| formula | symmetry | system | functional | result |
|---|---|---|---|---|
| orthorhombic Ta2NbAsSb2 | Amm2 | - | HSE12s | bulk modulus 158 GPa |
| orthorhombic ScPdSi | Pnma | (1 0 0) face, outermost layer Sc, subsurface Pd | DFT-r2SCAN | outward displacement of the outermost Sc atoms relative to the slab centre -0.28 Å |
| monoclinic Sc2BrCl2 | C2/m | - | r²SCAN+rVV10 | mean Bader effective charge QB of Sc 1.12 e; mean Bader effective charge QB of Br -0.71 e; mean Bader effective charge QB of Cl -0.76 e |
| tetragonal SrMn2Co2Al2Si2 | P4mm | - | DFT-r2SCAN | current spin polarization along the optimal direction 6 %; max. AM spin splitting 0.48 eV; mean altermagnetic spin-splitting energy ⟨ΔE⟩ 0.145 eV; altermagnetic (AM) stabilisation energy ΔE = min(E_non-AM) − min(EAM) 1.5 meV per magnetic atom |